La4MgTi3O12 (space group P-1) by a test of r²SCAN+U's magnetic order (no splitting calculated) (remark: not an altermagnet) → mean altermagnetic splitting in HSE06 0.000 eV